- Y7ThB16 (space group P6/mmm), dilute Th solute: DFT-LDA dopant heat of solution ΔH_sol 0.57 eV, E_sol(dopant) at the solubility limit 0.64 eV, ΔV per solute atom 4.0 Å^3, Eb (solute–vacancy) 0.31 eV
- Pt15B16As (space group Cm, no. 8), single arsenic impurity atom: r2SCAN meta-GGA (remark: with the As on B) dopant heat of solution ΔH_sol 1.57 eV, E_sol(dopant) at the solubility limit 3.03 eV, ΔV per solute atom 10.5 Å^3, Eb (solute–vacancy) 1.01 eV